{"formula": "trigonal F6KPu", "sg": "P-31c", "xc": "r²SCAN+U", "volume of the unit cell [Å³]": 315.2, "number of formula units Z": 2, "volume per atom [Å³]": 19.70}
{"formula": "orthorhombic AlNi2PrSi2", "sg": "Cmmm", "xc": "r²SCAN", "unit cell volume (Z = 2) [Å³]": 182.4}
{"formula": "cubic Fe3V4W", "sg": "Im-3m", "xc": "PBEsol", "conventional cell volume (16 atoms) [Å³]": 194.9, "volume per atom [Å³]": 12.18}
{"formula": "monoclinic Cl4MnSr", "sg": "P2/c", "xc": "r²SCAN+U", "cell volume V (Z = 2) [Å³]": 307.9}